First-principles data

Within DFT-r2SCAN, Mg₃B₂N₄ [P4₂/nnm] is found to have a ρ_calc of 1.88 g/cm³, an energy relative to competing phases of 131 meV/atom and a cohesive energy per atom of 5.07 eV per atom.

Within r²SCAN+rVV10, the zirconium ruthenium silicide ZrRuSi [P6̄2m] is found to have a ρ_calc of 7.74 g/cm³, an energy relative to competing phases of 8 meV/atom, a cohesive energy per atom of 6.83 eV per atom and a density of states at the Fermi level of 0.42 per eV per atom.

the potassium niobium oxide KNbO₃ [Pnma] was studied in DFT-r2SCAN, where its ρ_calc equals 4.60 g/cm³, its energy relative to competing phases equals -62 meV/atom and its cohesive energy per atom equals 5.94 eV per atom. Measurements on KNbO3 (distorted perovskite, Amm2) find a density of 4.62 g/cm³.

ordered Na₀.₅Li₀.₅Hg [P4/mmm] was studied in DFT-r2SCAN, where its ρ_calc equals 8.39 g/cm³, its cohesive energy per atom equals 1.21 eV per atom and its density of states at the Fermi level equals 0.34 per eV per atom.

Within vdW-DF-cx, BN [P4₂/mnm] is found to have a ρ_calc of 3.32 g/cm³ and an energy relative to competing phases of 118 meV/atom. Experiment gives BN (phase not stated) a density of 2.27 g/cm³ (ceramic).

the thallium palladium chloride TlPdCl₃ [Cmcm] was studied in r²SCAN+rVV10, where its ρ_calc equals 5.91 g/cm³, its energy relative to competing phases equals 41 meV/atom and its cohesive energy per atom equals 3.05 eV per atom.

Within DFT-r2SCAN, Li₆NbPS₈ [F4̄3m] is found to have a ρ_calc of 1.60 g/cm³, an energy relative to competing phases of 30 meV/atom and a cohesive energy per atom of 3.87 eV per atom.

Within DFT-PBEsol, the Ti-Mn-Zn-Ga compound TiMn₄ZnGa₂ [I4₁/amd] is found to have a ρ_calc of 7.84 g/cm³ and a density of states at the Fermi level of 0.77 per eV per atom.

the Gd-Mg-Rh compound GdMg₈Rh [P4/m] was studied in DFT-r2SCAN, where its ρ_calc equals 3.44 g/cm³, its cohesive energy per atom equals 2.42 eV per atom and its density of states at the Fermi level equals 0.48 per eV per atom.

MnFeO₃(OH) [Pm] was studied in r²SCAN+U, where its ρ_calc equals 4.79 g/cm³ and its energy relative to competing phases equals 39 meV/atom.

AsH3 [P213] was studied in r²SCAN+D4, where its ρ_calc equals 2.13 g/cm³ and its energy relative to competing phases equals 88 meV/atom. Measurements on AsH3 (phase not stated) find a density of 1.96 g/cm³ (103 K).

Within DFT-r2SCAN, CaGe₂O₅ [P1̄] is found to have a ρ_calc of 4.85 g/cm³, an energy relative to competing phases of -11 meV/atom and a cohesive energy per atom of 5.29 eV per atom. Experimentally, CaGe2O5 (phase not stated) has a density of 4.86 g/cm³.

Within DFT-r2SCAN, LaThB₂N₂ [P2₁/m] is found to have a ρ_calc of 8.42 g/cm³, an energy relative to competing phases of 25 meV/atom, a cohesive energy per atom of 6.61 eV per atom and a density of states at the Fermi level of 0.18 per eV per atom.

Sr₄OsO₆Cl [P4/mmm] was studied in r²SCAN+rVV10, where its ρ_calc equals 5.07 g/cm³ and its cohesive energy per atom equals 5.31 eV per atom.

Within DFT (LDA), the Lu-Th-Pt compound LuThPt₂ [Pmmn] is found to have a ρ_calc of 15.28 g/cm³ and a density of states at the Fermi level of 0.58 per eV per atom.

CoBO₃ [R3̄c] was studied in r²SCAN+U, where its ρ_calc equals 4.99 g/cm³ and its energy relative to competing phases equals 48 meV/atom.

Within r²SCAN+rVV10, the lithium vanadium fluoride LiVF₃ [Fddd] is found to have a ρ_calc of 3.36 g/cm³, an energy relative to competing phases of 42 meV/atom and a cohesive energy per atom of 4.92 eV per atom.

Pb₂OS [P2₁/m] was studied in r²SCAN+rVV10, where its ρ_calc equals 8.38 g/cm³, its energy relative to competing phases equals 71 meV/atom and its cohesive energy per atom equals 3.93 eV per atom.

the cesium palladium phosphide Cs₇PdP₂ [Cmcm] was studied in DFT-r2SCAN, where its ρ_calc equals 2.51 g/cm³ and its cohesive energy per atom equals 1.85 eV per atom.

Ba3P14 [C2] was studied in r²SCAN+rVV10, where its ρ_calc equals 2.99 g/cm³ and its cohesive energy per atom equals 3.83 eV per atom.

Within rev-vdW-DF2, the cesium tantalum chloride CsTaCl₆ [F4̄3m] is found to have a ρ_calc of 3.34 g/cm³ and an energy relative to competing phases of 30 meV/atom.

Within DFT-r2SCAN, the rubidium cobalt fluoride RbCoF₄ [P4/mbm] is found to have a ρ_calc of 4.06 g/cm³, an energy relative to competing phases of -18 meV/atom and a cohesive energy per atom of 4.03 eV per atom.

Within DFT-r2SCAN, the Ti-Ni-Be compound Ti₅Ni₂Be₁₁ [R3̄m] is found to have a ρ_calc of 3.93 g/cm³, a cohesive energy per atom of 4.42 eV per atom and a density of states at the Fermi level of 0.67 per eV per atom.

Within DFT-r2SCAN, the Hf-Cu-In compound HfCu₄In [F4̄3m] is found to have a ρ_calc of 10.54 g/cm³, an energy relative to competing phases of 17 meV/atom, a cohesive energy per atom of 4.19 eV per atom and a density of states at the Fermi level of 0.50 per eV per atom.